Computed values

We ran HSE06 hybrid DFT on FeB-type titanium monosilicide and found that its conventional cell volume is 116.5 Å³ and its number of formula units Z is 4. When Ti4Co2AgIn4 (space group P2/m) is calculated with SevenNet-l3i5 (machine-learned potential), the unit cell volume is 198.1 Å³ and the number of formula units Z is 1. When ordered AlAs0.5P0.5 (space group No. 156) is calculated with DFT (PBE), the unit cell volume is 88.56 Å³ and the number of atoms in the cell is 4. When ZrWO5 (space group Pmn21) is calculated with DFT (PBEsol), the unit-cell volume is 200.8 Å³ and the number of formula units Z is 2. We ran HSE06 hybrid DFT on Fe2P-type Pd2Ge and found that its cell volume is 134.2 Å³ and its number of formula units Z is 3. When Pt4NiAl2Co3 (space group Amm2) is calculated with DFT (PBEsol), the unit cell volume is 257.6 Å³ and the number of atoms in the cell is 20. We ran PET-OMAD-S (machine-learned potential) on LaZnInGa2 (space group Imm2) and found that its volume of the unit cell is 208.3 Å³ and its number of atoms in the cell is 10. When iron diboride (space group No. 194) is calculated with r2SCAN meta-GGA, the cell volume V is 45.19 Å³ and the number of atoms in the cell is 6.